With r2SCAN + spin-orbit coupling, we obtain for electrons in Sr2Ta2O7 (Fd-3m) a highest power factor over relaxation time (with a coefficient of at least 100 microvolt per K, 300 K) of 8.6 ×10¹⁰ W/(m K² s).
With r2SCAN + spin-orbit coupling, we obtain for electrons as charge carriers in K3BAs2 (C2/c) a highest power factor over relaxation time (300 K) of 14 ×10¹⁰ W/(m K² s), a highest power factor over relaxation time (600 K) of 34 ×10¹⁰ W/(m K² s) and a highest power factor over relaxation time (900 K) of 45 ×10¹⁰ W/(m K² s).
Calculations on holes in SeO2 (P42/mbc) with r2SCAN + spin-orbit coupling yield a highest power factor over relaxation time (300 K) of 11 ×10¹⁰ W/(m K² s) and a highest power factor over relaxation time (600 K) of 25 ×10¹⁰ W/(m K² s).
Calculations on electrons as charge carriers in NaAsS2 (P2_1/c) with r2SCAN + spin-orbit coupling yield a highest power factor over relaxation time (with a coefficient of at least 100 microvolt per K, 300 K) of 7.3 ×10¹⁰ W/(m K² s).
With HSE06 + spin-orbit coupling, we obtain for electrons as charge carriers in InSbSe3 (Cmc2_1) a highest power factor over relaxation time (with a coefficient of at least 100 microvolt per K, 300 K) of 3.0 ×10¹⁰ W/(m K² s), a highest power factor over relaxation time (with a coefficient of at least 100 microvolt per K, 600 K) of 9.5 ×10¹⁰ W/(m K² s) and a highest power factor over relaxation time (with a coefficient of at least 100 microvolt per K, 900 K) of 39 ×10¹⁰ W/(m K² s).
Calculations on holes in CuH (copper(I) hydride) (P6_3mc) with r2SCAN + spin-orbit coupling (remark: The undoped crystal's own electrons and holes change the coefficient by 10 μV/K or more up to 10¹⁸ per cm³ at 600 K and up to 10¹⁹ at 900 K, and the second set's often at heavier doping and lower temperature too. Those values hang on the gap, and on giving electrons and holes the same relaxation time. r2SCAN usually makes a gap too narrow. HSE06 gives these bands a gap of 1.46 eV) yield a highest power factor over relaxation time (300 K) of 20 ×10¹⁰ W/(m K² s), a highest power factor over relaxation time (600 K) of 71 ×10¹⁰ W/(m K² s) and a highest power factor over relaxation time (900 K) of 130 ×10¹⁰ W/(m K² s).
With r2SCAN + spin-orbit coupling, we obtain for holes in ordered Mg0.5Zn0.5Se (Pmc2_1) a highest power factor over relaxation time (300 K) of 7.2 ×10¹⁰ W/(m K² s), a highest power factor over relaxation time (600 K) of 19 ×10¹⁰ W/(m K² s) and a highest power factor over relaxation time (900 K) of 35 ×10¹⁰ W/(m K² s).
Calculations on holes in NaP15 (P-1) with HSE06 + spin-orbit coupling yield a highest power factor over relaxation time (300 K) of 11 ×10¹⁰ W/(m K² s), a highest power factor over relaxation time (600 K) of 14 ×10¹⁰ W/(m K² s) and a highest power factor over relaxation time (900 K) of 18 ×10¹⁰ W/(m K² s).